First-principles data

| crystal | space group | case | theory | computed Eg [eV] |
|---|---|---|---|---|
| monoclinic Au1 O4 Te1 | #14 | - | DFT (r2SCAN) | 0.00 |
| Ge3S4Te2 | P3m1 | on the lattice of Sn3S4Te2 | sX-LDA | 0.00 |